Calculated properties

compound, space group, method, result
RaPbSi2O6, Cmcm, r²SCAN shifted to the HSE06 gap, "index of refraction for a-polarized light (589 nm) 1.81; n (E ∥ b, λ = 589 nm) 1.78; index of refraction along c at a wavelength of 589 nm 1.81"
BaGa2O(BO3)2, R32, r²SCAN shifted to the HSE06 gap, ordinary refractive index at 589 nm 1.60; index of refraction along c at a wavelength of 589 nm 1.58
Rb5KBi2, P-6m2, r²SCAN+rVV10 shifted to the HSE06 gap, ordinary refractive index at 589 nm 2.20; index of refraction along c at a wavelength of 589 nm 2.49
KEuPSe4, P21/m, r²SCAN+rVV10 shifted to the HSE06 gap, "n(589 nm) at 14° from the b axis 1.98; refractive index (589 nm, 26° from c) 2.12; index of refraction at 40° to the a-axis for a wavelength of 589 nm 2.29"